Computed values

When SnY4S7 in P-3m1 (at a pressure of 0.5 GPa) is calculated with HSE06, the calculated band gap is 2.05 eV.

When Ni7Li3 in C2/m is calculated with BEEF-vdW, the calculated band gap is 0.00 eV.

We ran r2SCAN+rVV10 on C14H10O2N4 in P-1 and found that its calculated band gap is 3.05 eV.

When LaYRhCu in Amm2 is calculated with r2SCAN, the calculated band gap is 0.00 eV.

We ran HSE06 on InGeSe in R-3m and found that its calculated band gap is 0.78 eV.

As measured, bulk CuSbS2 (Pnma) has a band gap of 1.5 eV (approximate). When a copper antimony disulphide(001) slab in C2/c (5.3 Å slab) is calculated with PBEsol, the calculated band gap is 0.23 eV.

We ran HSE06 on CuYGe in P6_3mc and found that its calculated band gap is 0.00 eV.

We ran Hartree-Fock on AgIn2AsS2 in I-4m2 and found that its calculated band gap is 6.73 eV.

We ran r2SCAN+rVV10 on Sb17S27 in P1 and found that its calculated band gap is 0.00 eV.

We ran HSE06 on Cd3Se2S in Cc and found that its calculated band gap is 1.69 eV.

We ran r2SCAN on YHf3Al8 in R3m and found that its calculated band gap is 0.00 eV.

When MoCo2Ge3 in Pmc2_1 is calculated with HSE06, the calculated band gap is 0.00 eV.

When NbO2 (I41/a) is measured, the band gap is 0.88 eV. When rutile niobium(IV) oxide is calculated with LDA, the calculated band gap is 0.00 eV.

When Cs2OsS4 in P2_1/m is calculated with HSE06, the calculated band gap is 1.43 eV.

We ran HSE06 on NaNiRhCl6 in P-31c and found that its calculated band gap is 3.49 eV.

When K3Ac3ZrS8 in R-3m is calculated with HSE06, the calculated band gap is 3.10 eV.